Computed values

| compound | space group | system | experimental value | functional | remark | result |
|---|---|---|---|---|---|---|
| Ni2FeO4 | Fd-3m, no. 227 | - | - | r2SCAN+U | - | interband contribution to ε2 at 3 eV 2.8; interband contribution to ε2 at 5 eV 5.2 |
| ordered Ta2CSi0.5Ge0.5 | P-6m2, no. 187 | - | - | PBEsol | - | K0 231 GPa |
| NaYb2OsO6 | Pmn2_1, no. 31 | - | - | r²SCAN | - | ⟨q_Bader⟩(Na) 0.88 e; ⟨q_Bader⟩(Yb) 2.10 e; ⟨q_Bader⟩(Os) 2.40 e; ⟨q_Bader⟩(O) -1.25 e |
| Sm(OH)2Cl | Pnma, no. 62 | - | Sm(OH)2Cl (P21/m): density 4.93 g/cm³ (single crystal, X-ray density, X-ray diffraction) | r²SCAN | 4f levels left out | E_hull 0.0 meV/atom; ρ 4.91 g/cm^3 |
| LiMgAl6 | Fm-3m, no. 225 | - | - | PBEsol | - | ΔHf -0.04 eV/atom |
| BaPtS2 | Cmcm, no. 63 | electrons | - | HSE06 + spin-orbit coupling | - | largest ratio of power factor to scattering time at 300 K with a thermopower of at least 100 μV/K in magnitude 21 ×10¹⁰ W/(m K² s) |
| Y4PdAl | F-43m, no. 216 | - | - | r²SCAN | - | volume-specific absorption cross-section σ_abs/V of a small sphere in H₂O (400–700 nm) 19 μm²/μm³; volume-specific absorption cross-section σ_abs/V of a small sphere in H₂O (700–1350 nm) 5.6 μm²/μm³ |
| LaIrPdSb2 | P4/nmm, no. 129 | - | - | PET-OMAD-S (machine-learned potential) | - | V/N 22.0 Å3/atom |
| CrMoP2 | P-6m2, no. 187 | 2 + 2 superlattice | - | PBEsol | - | ΔHf -0.64 eV/atom |
| SiC | P3m1, no. 156 | -2% uniaxial strain along [1-100] | unstrained SiC (6H, P63mc): density 3.217 g/cm³ (X-ray) | HSE06 | - | lattice parameter a 3.029 angstrom; c 12.58 angstrom; ρ 3.290 g/cm^3; avg. NN distance rNN 1.861 angstrom; shortest bond length from C to its first coordination sphere 1.860 angstrom; maximum first-shell C–neighbour separation r_max 1.887 angstrom |
| Sc5ZrIr4 | P4/mmm, no. 123 | - | - | r²SCAN | - | interband contribution to ε2 at 0.5 eV 78; interband contribution to ε2 at 0.75 eV 78; interband contribution to ε2 at 1 eV 59; interband contribution to ε2 at 1.25 eV 39; interband contribution to ε2 at 1.5 eV 29; interband contribution to ε2 at 2 eV 15 |
| Ga4AlBAs6 | P3m1 | - | - | r²SCAN | - | V/N 21.3 Å3/atom |